First-principles data

HSE12 gives a neutral Pt antisite on the Al site (Pt_{Al}) in CaPtAl in No. 57 (24-atom cell) a density of states within about 0.4 eV of the Fermi level of 0.316 states/eV per atom.
r2SCAN meta-GGA gives the LiRhF₆ (101̄4) surface in No. 148 (F termination above F) a moment within spheres of topmost atoms (Rh) of 1.02 μB.
GGA-PBEsol predicts that Co₅Al₄Si in No. 123 (remark: without LO-TO splitting) has a highest zone-center phonon of 413 cm⁻¹.
r²SCAN+rVV10 shifted to the HSE06 gap gives CsTl₂IF₂ in No. 11 an onset of direct absorption at 1 per μm of 3.98 eV, a computed onset above band gap of 0.14 eV, an onset of direct absorption at 10 per μm of 4.13 eV, a direct absorption at 589 nm of 0.00 per μm and an efficiency of an ideal solar cell 0.5 μm thick by direct absorption of 0.0 %.
GGA-PBEsol gives KSr₂Ca₃ in No. 123 (remark: without LO-TO splitting) a highest zone-center phonon of 136 cm⁻¹.
r2SCAN meta-GGA predicts that HfPd₆Al₅ in No. 71 has a states at Fermi level with spin-orbit coupling of 0.36 per eV per atom.
r²SCAN+rVV10 with HSE06 band edges predicts that a Lu₂Si₂O₇(110)/MoO₃(100) junction has a valence offset (film less substrate) of 1.98 eV and a conduction offset (film less substrate) of 5.50 eV.
r2SCAN meta-GGA gives Cd₄SnTe₅ in No. 166 (on the lattice of Pb4SnTe5) a lowest optical phonon at the zone centre (negative if imaginary) of -59.06 cm⁻¹.
r²SCAN+U+rVV10 gives double perovskite Cs₂AgFeBr₆ a mean field temperature of 155 K, a Curie Weiss temperature of -465 K, a magnon bandwidth of 32 meV and a fastest magnon speed of 26 km/s.
r2SCAN meta-GGA predicts that MnPd₈Te₂ in No. 12 has an electrons per atom (filled shells, Mn 3d) of 5.4, a band centre from the Fermi level (filled shells, Mn 3d) of -3.02 eV, an electrons per atom (filled shells, Pd 4d) of 9.4, a band centre from the Fermi level (filled shells, Pd 4d) of -2.72 eV, an electrons per atom (filled shells, Te 5s) of 1.7 and a band centre from the Fermi level (filled shells, Te 5s) of -12.37 eV.
r2SCAN meta-GGA gives BeGa2GeN4 in I-42m a shear modulus of 129 GPa and a Young's modulus of 318 GPa.
r²SCAN+rVV10 predicts that the BaHgGeSe₄ (110) surface in No. 40 has a surface energy of 0.4 J/m².
PET-OMat-S+D3(BJ) (machine-learned potential) predicts that In2GaAlN4 in Amm2 (+1% uniaxial strain along [100]) has a volume of 13 Å³ per atom.
r2SCAN meta-GGA gives TlLa₅S₈ in No. 82 an elastic constant (C16) of -8.1 GPa.
r²SCAN+U gives CsNaNpCl₆ in No. 163 a mean Bader basin volume (Cs) of 39.9 Å³, a mean Bader basin volume (Na) of 9.3 Å³, a mean Bader basin volume (Np) of 18.4 Å³ and a mean Bader basin volume (Cl) of 36.5 Å³.
r2SCAN meta-GGA predicts that RbHo₂Cu₃S₅ in No. 63 (remark: 4f levels left out) has an energy above hull of 0.0 meV/atom and a density of 5.70 g/cm³.
r2SCAN meta-GGA gives LuAlSi in No. 63 a plasma energy of 4.5 eV, a root mean square Fermi speed of 0.74 ×10⁶ m/s, a coupling weighted logarithmic mean phonon energy of 21 meV, a coupling weighted root mean square phonon energy of 27 meV, a lambda times mean square phonon energy of 200 meV² and a phonon energy below which half of lambda lies of 26 meV.
r2SCAN meta-GGA predicts that La₃RhGa in No. 12 has an interband ε2 (3 eV) of 14 and an interband ε2 (5 eV) of 7.8.
r²SCAN+rVV10 with HSE06 band edges gives a Ca₂AsI(0001)/Si(111) junction a valence offset (film less substrate) of -0.281 eV and a conduction offset (film less substrate) of 0.707 eV.
HSE06+SOC gives Ag₂SnSeS₂ in No. 36 a undoped Seebeck coefficient (a, 600 K) of -784 μV/K, a undoped Seebeck coefficient (a, 900 K) of -530 μV/K, a undoped Seebeck coefficient (b, 600 K) of -589 μV/K, a undoped Seebeck coefficient (b, 900 K) of -390 μV/K, a undoped Seebeck coefficient (c, 600 K) of -578 μV/K and a undoped Seebeck coefficient (c, 900 K) of -375 μV/K.
r2SCAN meta-GGA predicts that GdDyCu₂O₂Se₂ in No. 99 has a formation energy of -2.2 eV per atom.
r²SCAN+rVV10 shifted to the HSE06 gap predicts that GeNb2Se4 in P21/c has a refractive index at 589 nm (nearly perpendicular to the ab plane) of 3.37, a refractive index at 589 nm (along b) of 4.16 and a refractive index at 589 nm (at 3° from a) of 4.77.
r²SCAN+U predicts that VP4O12 in C2/c has a volume of 12 Å³ per atom.
r²SCAN+U+rVV10 predicts that CoMoTeO₆ in No. 18 has an exfoliation energy of 34.2 meV/Å² and an exfoliation energy without the dispersion term of 14.9 meV/Å².